Calculated properties

Crystal, Space group, Functional, Result
PbTeI6, "R-3, rhombohedral", HSE06 with spin-orbit coupling, spin splitting at the conduction edge in HSE06 0.000 meV; band gap with spin-orbit coupling in HSE06 0.98 eV; spin splitting at the valence edge in HSE06 0.000 meV; Rashba coefficient of the conduction edge in HSE06 0.00 eV Å; Rashba coefficient of the valence edge in HSE06 0.00 eV Å; excess of the least direct gap over the band gap with spin-orbit coupling in HSE06 0.00 eV
Bi2InAlSe6, Pm, HSE06 with spin-orbit coupling, spin splitting at the conduction edge in HSE06 6 meV; band gap with spin-orbit coupling in HSE06 0.62 eV; share of the valence edge's spins on one axis in HSE06 72 %; spin splitting at the valence edge in HSE06 18 meV; Rashba coefficient of the valence edge in HSE06 0.38 eV Å; excess of the least direct gap over the band gap with spin-orbit coupling in HSE06 0.11 eV